Simulation summary

| Formula | Symmetry | Functional | Result |
|---|---|---|---|
| Sc4PTe2S | P2/m | DFT (r2SCAN) | states at the Fermi level per eV per atom of its element (Sc 3d) 0.78; states at the Fermi level per eV per atom of its element (P 3p) 0.045; states at the Fermi level per eV per atom of its element (Te 5s) 0.005; states at the Fermi level per eV per atom of its element (Te 5p) 0.081; states at the Fermi level per eV per atom of its element (S 3p) 0.035 |
| Na2HgF6 | Pnnm, #58 | DFT (r2SCAN) | density 4.53 g/cm³; energy above competing phases 5 meV/atom; cohesive energy 2.80 eV/atom |
| Li2MgSiSe4 | Pmn21, #31 | r²SCAN shifted to the HSE06 gap | refractive index at long wavelengths 2.15; electronic permittivity 4.63; refractive index at 589 nm 2.24; birefringence at long wavelengths 0.014; birefringence at 589 nm 0.017; Abbe number 18 |
| Sc2RhGa | P4/mmm, #123 | DFT (r2SCAN) | bulk modulus 110 GPa |